Task: estimate the r²SCAN+rVV10 result for CoCrSe₄ in P2/m, #10.
Answer: states at the Fermi level per eV per atom of its element (Co 3d) 0.92, states at the Fermi level per eV per atom of its element (Cr 3d) 0.40 and states at the Fermi level per eV per atom of its element (Se 4p) 0.49

Task: estimate the r²SCAN result for Ba2Pt4ZnSb3 in P-4m2.
Answer: states at the Fermi level per eV per atom of its element (Ba 5d) 0.47, states at the Fermi level per eV per atom of its element (Pt 5d) 0.33, states at the Fermi level per eV per atom of its element (Zn 3d) 0.006, states at the Fermi level per eV per atom of its element (Sb 5s) 0.032 and states at the Fermi level per eV per atom of its element (Sb 5p) 0.47

Task: estimate the r²SCAN result for Y₄Ir₃Ga₁₆ in P4/mmm, #123.
Answer: states at the Fermi level per eV per atom of its element (Y 4d) 0.17, states at the Fermi level per eV per atom of its element (Ir 5d) 0.14, states at the Fermi level per eV per atom of its element (Ga 4s) 0.020 and states at the Fermi level per eV per atom of its element (Ga 4p) 0.11

Q: What does r²SCAN+U give for Sr3Mn2MoO9 in P-3m1?
A: The states at the Fermi level per eV per atom of its element (Sr 4d) is 0.00, the states at the Fermi level per eV per atom of its element (Mn 3d) is 0.12, the states at the Fermi level per eV per atom of its element (Mo 4d) is 0.012 and the states at the Fermi level per eV per atom of its element (O 2p) is 0.019.

Task: estimate the r²SCAN result for ScMn4Ga8 in I4/mmm.
Answer: states at the Fermi level per eV per atom of its element (Sc 3d) 0.57, states at the Fermi level per eV per atom of its element (Mn 3d) 0.88, states at the Fermi level per eV per atom of its element (Ga 4s) 0.031 and states at the Fermi level per eV per atom of its element (Ga 4p) 0.17

Q: What does r²SCAN give for YRh₈P₂ in C2/m, #12?
A: The states at the Fermi level per eV per atom of its element (Y 4d) is 0.24, the states at the Fermi level per eV per atom of its element (Rh 4d) is 0.79 and the states at the Fermi level per eV per atom of its element (P 3p) is 0.13.

Q: What does r²SCAN give for Hf₆NbZn₅ in Immm, #71?
A: The states at the Fermi level per eV per atom of its element (Hf 5d) is 1.11, the states at the Fermi level per eV per atom of its element (Nb 4d) is 0.89 and the states at the Fermi level per eV per atom of its element (Zn 3d) is 0.022.

Task: estimate the r²SCAN result for Hf2NbNi in P4/mmm.
Answer: states at the Fermi level per eV per atom of its element (Hf 5d) 0.84, states at the Fermi level per eV per atom of its element (Nb 4d) 0.85 and states at the Fermi level per eV per atom of its element (Ni 3d) 0.41

Q: What does r²SCAN give for CrPt₆Sn in P4/mmm, #123?
A: The states at the Fermi level per eV per atom of its element (Cr 3d) is 2.36, the states at the Fermi level per eV per atom of its element (Pt 5d) is 0.92, the states at the Fermi level per eV per atom of its element (Sn 5s) is 0.050 and the states at the Fermi level per eV per atom of its element (Sn 5p) is 0.14.

Task: estimate the r²SCAN result for Sc₃CoZn in Fmmm, #69.
Answer: states at the Fermi level per eV per atom of its element (Sc 3d) 0.66, states at the Fermi level per eV per atom of its element (Co 3d) 0.24 and states at the Fermi level per eV per atom of its element (Zn 3d) 0.011

Task: estimate the r²SCAN result for Zr₃CoNiPdAl₃ in P6̄, #174.
Answer: states at the Fermi level per eV per atom of its element (Zr 4d) 0.52, states at the Fermi level per eV per atom of its element (Co 3d) 0.41, states at the Fermi level per eV per atom of its element (Ni 3d) 0.28, states at the Fermi level per eV per atom of its element (Pd 4d) 0.14 and states at the Fermi level per eV per atom of its element (Al 3p) 0.27

Task: estimate the r²SCAN result for Au₂CuAl in P4/mmm, #123.
Answer: states at the Fermi level per eV per atom of its element (Au 5d) 0.077, states at the Fermi level per eV per atom of its element (Cu 3d) 0.10 and states at the Fermi level per eV per atom of its element (Al 3p) 0.37

Task: estimate the r²SCAN+rVV10 result for La3SnS2 in Immm.
Answer: states at the Fermi level per eV per atom of its element (La 5d) 0.50, states at the Fermi level per eV per atom of its element (La 4f) 0.097, states at the Fermi level per eV per atom of its element (Sn 5s) 0.004, states at the Fermi level per eV per atom of its element (Sn 5p) 0.25 and states at the Fermi level per eV per atom of its element (S 3p) 0.044

Q: What does r²SCAN give for BaAg₄As₃ in P4/mmm, #123?
A: The states at the Fermi level per eV per atom of its element (Ba 5d) is 0.13, the states at the Fermi level per eV per atom of its element (Ag 4d) is 0.093, the states at the Fermi level per eV per atom of its element (As 4s) is 0.020 and the states at the Fermi level per eV per atom of its element (As 4p) is 0.49.

Task: estimate the r²SCAN result for Ca4Zn3Al in R-3m.
Answer: states at the Fermi level per eV per atom of its element (Ca 3d) 0.62, states at the Fermi level per eV per atom of its element (Zn 3d) 0.006 and states at the Fermi level per eV per atom of its element (Al 3p) 0.64

Q: What does r²SCAN give for Ag₈GaAl₄ in Amm2, #38?
A: The states at the Fermi level per eV per atom of its element (Ag 4d) is 0.051, the states at the Fermi level per eV per atom of its element (Ga 4s) is 0.097, the states at the Fermi level per eV per atom of its element (Ga 4p) is 0.29 and the states at the Fermi level per eV per atom of its element (Al 3p) is 0.38.

Q: What does r²SCAN+rVV10 give for Y₃InTe₂ in Immm, #71?
A: The states at the Fermi level per eV per atom of its element (Y 4d) is 0.31, the states at the Fermi level per eV per atom of its element (In 5s) is 0.002, the states at the Fermi level per eV per atom of its element (In 5p) is 0.27, the states at the Fermi level per eV per atom of its element (Te 5s) is 0.002 and the states at the Fermi level per eV per atom of its element (Te 5p) is 0.037.

Q: What does r²SCAN give for SrAu2In6 in P4/mmm?
A: The states at the Fermi level per eV per atom of its element (Sr 4d) is 0.39, the states at the Fermi level per eV per atom of its element (Au 5d) is 0.072, the states at the Fermi level per eV per atom of its element (In 5s) is 0.12 and the states at the Fermi level per eV per atom of its element (In 5p) is 0.38.

Task: estimate the r²SCAN result for CsPuSF2 in Cmcm.
Answer: states at the Fermi level per eV per atom of its element (Pu 6d) 0.015, states at the Fermi level per eV per atom of its element (Pu 5f) 0.089, states at the Fermi level per eV per atom of its element (S 3p) 0.007 and states at the Fermi level per eV per atom of its element (F 2p) 0.00

Task: estimate the r²SCAN result for Y₂Ti₄Al₃N₃ in C2/c, #15.
Answer: states at the Fermi level per eV per atom of its element (Y 4d) 0.66, states at the Fermi level per eV per atom of its element (Ti 3d) 0.88, states at the Fermi level per eV per atom of its element (Al 3p) 0.17 and states at the Fermi level per eV per atom of its element (N 2p) 0.053

Q: What does r²SCAN give for Ta₄GeC₂As in P6̄m2, #187?
A: The states at the Fermi level per eV per atom of its element (Ta 5d) is 0.34, the states at the Fermi level per eV per atom of its element (Ge 4s) is 0.022, the states at the Fermi level per eV per atom of its element (Ge 4p) is 0.12, the states at the Fermi level per eV per atom of its element (C 2p) is 0.073, the states at the Fermi level per eV per atom of its element (As 4s) is 0.013 and the states at the Fermi level per eV per atom of its element (As 4p) is 0.11.

Task: estimate the r²SCAN result for Ba₂In₄Ga₃Sn in P4̄m2, #115.
Answer: states at the Fermi level per eV per atom of its element (Sn 5p) 0.20

Q: What does r²SCAN give for Y₄ZnGa₃ in P4/mmm, #123?
A: The states at the Fermi level per eV per atom of its element (Y 4d) is 0.68, the states at the Fermi level per eV per atom of its element (Zn 3d) is 0.011, the states at the Fermi level per eV per atom of its element (Ga 4s) is 0.035 and the states at the Fermi level per eV per atom of its element (Ga 4p) is 0.20.

Task: estimate the r²SCAN result for Y₇Pt₂Se₂ in Imm2, #44.
Answer: states at the Fermi level per eV per atom of its element (Y 4d) 0.91, states at the Fermi level per eV per atom of its element (Pt 5d) 0.14 and states at the Fermi level per eV per atom of its element (Se 4p) 0.048